First-principles data

At the PBEsol0 level, GaGeP [P3m1, #156] shows a unit cell volume (6 atoms) of 124.2 Å³.
According to MACE-MPA-0 (machine-learned potential), Li<sub>3</sub>AgI<sub>4</sub> [Amm2, #38] has a unit cell volume (16 atoms) of 554.7 Å³ and a volume per atom of 34.67 Å³.
According to DFT-r2SCAN, BePb4S5 [Immm] has a conventional cell volume of 478.2 Å³ and a number of atoms in the cell of 20.
According to DFT-PBE, GeSi<sub>4</sub>C<sub>5</sub> [R3m, #160] has a unit cell volume (hexagonal axes) of 326.7 Å³ and a number of atoms in the cell of 30.
At the DFT-r2SCAN level, Cu<sub>2</sub>MgGeO<sub>4</sub> [C2/m, #12] shows a unit cell volume of 174.6 Å³, a number of atoms in the cell of 16 and a volume per atom of 10.91 Å³.
According to DFT-r2SCAN, Ti6ZnSn2 [P-62m] has a cell volume V (9 atoms) of 162.5 Å³.
At the vdW-DF2 level, Ba<sub>4</sub>PdCuZn<sub>2</sub> [P-6m2, #187] shows a unit cell volume (8 atoms) of 314.5 Å³.
According to DFT-r2SCAN, LaScAg<sub>2</sub>Sn<sub>2</sub> [P3m1, #156] has a unit cell volume (Z = 1) of 145.0 Å³.
According to DFT-PBEsol, InHf<sub>3</sub>N<sub>2</sub> [P6<sub>3</sub>/mmc, #194] has a volume of the conventional unit cell (Z = 2) of 176.4 Å³.
At the DFT-r2SCAN level, Ag<sub>2</sub>Au<sub>3</sub>S<sub>5</sub> [C2/m, #12] shows a unit cell volume (Z = 4) of 868.4 Å³ and a volume per atom of 21.71 Å³.
At the DFT-PBE level, MnAl<sub>2</sub>B<sub>6</sub> [R-3m, #166] shows a volume of the unit cell (hexagonal axes) of 218.6 Å³, a number of atoms in the cell of 27 and a volume per atom of 8.096 Å³.
According to DFT-PBE, Li4CTe6O [P-62m] has a cell volume V of 283.6 Å³ and a number of formula units Z of 1.
According to DFT-PBE, HfTa4NbN6 [Cm] has a cell volume V of 263.6 Å³, a number of formula units Z of 2 and a volume per atom of 10.98 Å³.
At the r²SCAN+rVV10 level, Cs<sub>2</sub>TlBiBr<sub>6</sub> [P2<sub>1</sub>/c, #14] shows a unit-cell volume of 794.2 Å³ and a number of formula units Z of 2.
At the DFT-PBEsol level, YbNiGeH [P4/nmm, #129] shows a unit cell volume (8 atoms) of 107.7 Å³ and a volume per atom of 13.46 Å³.
At the DFT-r2SCAN level, half-Heusler TiFeSb shows a unit-cell volume of 215.8 Å³ and a number of atoms in the cell of 12.
At the DFT-PBEsol level, PbSnTe<sub>2</sub> [R-3m, #166] shows a volume of the unit cell (hexagonal axes) of 387.4 Å³, a number of formula units Z of 3 and a volume per atom of 32.29 Å³.
According to DFT-r2SCAN, YPtAu<sub>2</sub> [I4/mmm, #139] has a conventional cell volume (Z = 2) of 150.1 Å³.
At the DFT-r2SCAN level, Sc<sub>7</sub>Al<sub>8</sub>WF<sub>48</sub> [R-3, #148] shows a cell volume V (hexagonal axes) of 2544 Å³ and a number of formula units Z of 3.
At the r²SCAN+rVV10 level, MgMn<sub>2</sub>P<sub>2</sub> [P-3m1, #164] shows a cell volume V of 86.30 Å³, a number of atoms in the cell of 5 and a volume per atom of 17.26 Å³.
According to r²SCAN0, CsKCa<sub>2</sub>F<sub>6</sub> [Cmmm, #65] has a unit cell volume (20 atoms) of 353.2 Å³.
According to DFT-r2SCAN, AuInSn<sub>2</sub> [P4/mmm, #123] has a cell volume V (Z = 1) of 97.74 Å³ and a volume per atom of 24.43 Å³.
At the DFT-r2SCAN level, CoIr2 [P-6m2] shows a unit cell volume (Z = 2) of 80.10 Å³.
At the r²SCAN+rVV10 level, As [Cmce] shows a unit-cell volume of 188.3 Å³ and a number of atoms in the cell of 8.
According to PBE0, scheelite-type KIO<sub>4</sub> has a unit cell volume of 428.6 Å³ and a number of atoms in the cell of 24.
According to PET-OMAD-S (machine-learned potential), AgCu<sub>4</sub>As<sub>3</sub>S<sub>4</sub> [Pm, #6] has a unit cell volume (Z = 1) of 226.9 Å³.
According to r²SCAN+rVV10, CsPdTlSb<sub>2</sub> [Cmcm, #63] has a volume of the conventional unit cell of 668.8 Å³ and a number of atoms in the cell of 20.
At the DFT-r2SCAN level, Be2STe [I-42d] shows a unit cell volume of 291.0 Å³ and a number of atoms in the cell of 16.
At the DFT-r2SCAN level, ZrMo<sub>3</sub>O<sub>8</sub> [P-3m1, #164] shows a unit cell volume (24 atoms) of 277.2 Å³.
At the SevenNet-0 (machine-learned potential) level, BaKAuF6 [C2] shows a unit cell volume (Z = 2) of 370.9 Å³.
According to DFT-PBE, Al5P2As2Sb [I-4m2] has a cell volume of 472.4 Å³ and a number of formula units Z of 2.
At the DFT-r2SCAN level, MnFe<sub>5</sub>Ni<sub>6</sub> [C2/m, #12] shows a volume of the unit cell (24 atoms) of 272.9 Å³ and a volume per atom of 11.37 Å³.